n = 3 Ruddlesden–Popper Ti3Sr4O10, N incorporated on the O sublattice by the study of a defect (r²SCAN, along one configuration coordinate) => FWHM of the defect emission band at room temperature 0.71 eV, Huang-Rhys factor of the defect 18.4